{"compound": "ErSi", "space_group": "Cmcm", "method": "DFT (r2SCAN)", "phonon energy at 50% accumulation of the 77 K electrical resistivity [meV]": 13}
{"compound": "Sr2NiCuSb2", "space_group": "P-6m2", "method": "PBEsol+SOC", "phonon energy at 50% accumulation of the 77 K electrical resistivity [meV]": 12}